According to LDA, L12 FeNi3 has a cell volume V of 40.95 Å³, a number of atoms in the cell of 4 and a volume per atom of 10.24 Å³.